compound & symmetry & system & method & mean atomic volume at 300 K by SCPH with a machine-learned force field (MLFF) [Å3/atom] \\
\hline
Mg2SbN & P63/mmc & temperature: 300 & PET-OMat, anharmonic (SCPH), at 300 K, on a structure that the potential relaxed and DFT didn't & 17.55 \\